Computed values

At the r²SCAN level, monoclinic Zr4Rh3Pt (Pm, no. 6) (remark: metallic, and in good metals electrons carry most of the heat) shows a Pugh's ratio B/G of 4.00, a longitudinal wave velocity of 4.70 km/s, a shear wave velocity of 2.03 km/s, an average speed of sound of 2.30 km/s, a ΘD of 259 K and a glass limit of κ_lat of 0.70 W/(m·K).
According to r²SCAN, monoclinic La2Fe2Si2N (C2/m, no. 12) has a shear modulus of 50 GPa and a Young's modulus of elasticity of 126 GPa.